Computed values

CsBrF4 [Immm]
functional: r²SCAN
density: 4.07 g/cm³
energy above competing phases: -63 meV/atom
cohesive energy: 2.67 eV/atom

CaMgP2Se6 [P-1]
functional: r2SCAN+rVV10
density: 4.20 g/cm³
cohesive energy: 3.57 eV/atom

NaRhH3 [Pm-3m]
functional: PBEsol
magnetic moment: 0.00 μB/atom

CsRb2KCl4 [I4/mmm]
functional: r2SCAN+rVV10
magnetic moment: 0.00 μB/atom

UTeO6 [P21/c]
functional: HSE06+D3
formation energy: -1.92 eV/atom

fluorite-type LaH2 [Fm-3m], +1% biaxial strain in the (001) plane
functional: SevenNet-0 (machine-learned potential)
lowest optical phonon at the zone centre (negative if imaginary): 599.5 cm⁻¹

Ag3PSe4 [I-4]
functional: vdW-DF-cx
volume: 21.2 Å³/atom

YCd2 [I4/mmm]
functional: PBE
formation energy: -0.26 eV/atom